Simulation summary

Compound, Space group, Theory, Result
clausthalite (PbSe), -, r2SCAN+rVV10, volume of the conventional unit cell 231.5 Å³; number of atoms in the cell 8; volume per atom 28.94 Å³
BeCd2Se2Te, P3m1, MACE-MPA-0 (machine-learned potential), conventional cell volume (6 atoms) 164.4 Å³; volume per atom 27.41 Å³